## Mg4STe2Se (space group Pm)
r2SCAN+rVV10 results
unit-cell volume: 227.9 Å³
number of formula units Z: 1
volume per atom: 28.49 Å³

## CdZn5Se6 (space group P-4m2)
AM05 results
unit-cell volume (12 atoms): 289.9 Å³

## RbPuO3Cl (space group P2_1/m)
r2SCAN+U results
unit-cell volume: 252.1 Å³
number of atoms in the cell: 12
volume per atom: 21.01 Å³

## LuIrSi (space group Pnma)
r2SCAN results
unit-cell volume (Z = 4): 204.0 Å³
volume per atom: 17.00 Å³

## delta-WN (space group P-6m2)
r2SCAN results
unit-cell volume (2 atoms): 20.50 Å³

## Ba4Al6O12Se (space group I-43m)
PBEsol results
unit-cell volume (46 atoms): 863.8 Å³

## Ca2PdGe2 (space group Immm)
r2SCAN results
unit-cell volume: 217.5 Å³
number of formula units Z: 2

## CaSiSe3 (space group Pm-3m)
MACE-MPA-0 (machine-learned potential) results
unit-cell volume (5 atoms): 119.5 Å³